rhombohedral SrRu$_2$O$_8$ [#148] was studied in r2SCAN meta-GGA, where its magnetic moment per atom equals 0.2 μB per atom.